crystal & space group & theory & interband ε2 (0.5 eV) & interband ε2 (0.75 eV) & interband ε2 (1 eV) & interband ε2 (1.25 eV) & interband ε2 (1.5 eV) & interband ε2 (2 eV) \\
\hline
La2NiGe2 & C2/m & DFT (r2SCAN) & 47 & 28 & 23 & 21 & 19 & 15 \\